Q: What does r2SCAN give for MgZnTe2 (space group F-43m)?
A: The cell volume V (64 atoms) is 1994 Å³.

Q: What does PET-OMat-S (machine-learned potential) give for Nb3Ta2C5 (space group R-3m)?
A: The cell volume V (hexagonal axes) is 340.6 Å³ and the number of formula units Z is 3.

Q: What does PBE+D3(BJ) give for AlGaIn2O6 (space group P-6m2)?
A: The cell volume V (10 atoms) is 115.5 Å³.

Q: What does PET-OMat-S (machine-learned potential) give for CSi11 (space group R3)?
A: The cell volume V (hexagonal axes, Z = 3) is 659.8 Å³ and the volume per atom is 18.33 Å³.

Q: What does PBEsol give for GeS (space group R3m)?
A: The cell volume V (hexagonal axes) is 116.0 Å³ and the number of formula units Z is 3.

Q: What does r2SCAN give for SrTiPd6 (space group P4/mmm)?
A: The cell volume V (8 atoms) is 133.2 Å³.

Task: estimate the r2SCAN result for Zr2BaSrO6 (space group Amm2).
Answer: cell volume V 291.4 Å³ and number of formula units Z 2

Q: What does PBEsol give for half-Heusler BiPtLa?
A: The cell volume V (12 atoms) is 323.6 Å³ and the volume per atom is 26.97 Å³.

Q: What does HISS give for InRhPtHf (space group F-43m)?
A: The cell volume V is 273.3 Å³, the number of formula units Z is 4 and the volume per atom is 17.08 Å³.

Q: What does HSE06 give for CdAgNaGeO4 (space group I-4)?
A: The cell volume V is 236.4 Å³, the number of atoms in the cell is 16 and the volume per atom is 14.78 Å³.

Q: What does PET-MAD-S 1.6 (machine-learned potential) give for GaNaF4 (space group I-4m2)?
A: The cell volume V (Z = 2) is 153.7 Å³ and the volume per atom is 12.81 Å³.

Task: estimate the r2SCAN+U result for Mn2Cs3As2F13 (space group C2/m).
Answer: cell volume V 670.0 Å³ and number of formula units Z 2

Task: estimate the r2SCAN result for AuInSiTe4 (space group I-4).
Answer: cell volume V 465.5 Å³ and number of atoms in the cell 14

Q: What does HSE06 give for Zn4CuRuLa2 (space group Amm2)?
A: The cell volume V is 315.9 Å³ and the number of formula units Z is 2.

Q: What does PBE give for A15 AuZr3?
A: The cell volume V is 168.5 Å³ and the number of formula units Z is 2.

Q: What does r2SCAN give for Al3PdSc2 (space group R-3m)?
A: The cell volume V (hexagonal axes, 18 atoms) is 314.1 Å³.

Q: What does r2SCAN give for Cu4BaO5 (space group C2/m)?
A: The cell volume V (Z = 2) is 269.0 Å³.

Task: estimate the PET-OMAD-S (machine-learned potential) result for Ge3SiO8 (space group C2/m).
Answer: cell volume V (24 atoms) 216.2 Å³

Task: estimate the r2SCAN result for BaMgAu2Zn (space group C2).
Answer: cell volume V (Z = 6) 718.0 Å³ and volume per atom 23.93 Å³

Task: estimate the CHGNet 0.3.0 (machine-learned potential) result for SrGeTa2O8 (space group C2/m).
Answer: cell volume V (24 atoms) 376.8 Å³

Task: estimate the PET-OMAD-S (machine-learned potential) result for Ga3AlSc4 (space group Cm).
Answer: cell volume V 305.6 Å³ and number of atoms in the cell 16

Q: What does r2SCAN give for Pt2Eu (space group Fd-3m)?
A: The cell volume V (Z = 8) is 464.1 Å³.

Task: estimate the SG4 result for SnGaYSi (space group P4/mmm).
Answer: cell volume V 162.7 Å³ and number of atoms in the cell 8

Q: What does r2SCAN give for SnHf2C MAX phase?
A: The cell volume V is 138.4 Å³ and the number of formula units Z is 2.